Computed values

Compound; Space group; Method; Bulk elastic modulus [GPa]
Mg2Se3O8; C2/c, #15; r²SCAN; 42
AgTbBaTe3; Cmcm, #63; r2SCAN+rVV10; 41
PtSrP6; C2/m, #12; vdW-DF; 47
Mn3VNb2; R-3m, #166; r²SCAN; 147
Ba5SbI4; I4/m, #87; r2SCAN+rVV10; 29
D019 SnNi3; -; r²SCAN; 187
Nb2Se; P4/nmm; r2SCAN+rVV10; 83
Cr8VTa3; P3m1, #156; r²SCAN; 255
NbPuO4; C2/c, #15; r²SCAN; 132
AlPd9Ni2Te2; P4/mmm, #123; r²SCAN; 141
Al3PtW2; R-3m, #166; HSE; 213
C14H18Cl2HgN2; P-4b2, #117; r2SCAN+rVV10; 14
AgRh3Sc4; P4/mmm, #123; r²SCAN; 125
Ti4Rh4InSb3; P-43m; r²SCAN; 147
Ge3Si3As; Pnma, #62; r²SCAN; 72
LuCaBaHO3; Pnma, #62; r²SCAN; 91